{"compound": "Ti₄ZnN₂", "space_group": "Cmcm", "method": "DFT-r2SCAN", "e-ph-limited resistivity at 300 K, minimised over current direction [μΩ cm]": 18.63}